DFT results

Ca₂CoTaO₆ [P2₁/c]
functional: r2SCAN meta-GGA
volume of the conventional unit cell: 220.2 Å³
number of atoms in the cell: 20
volume per atom: 11.01 Å³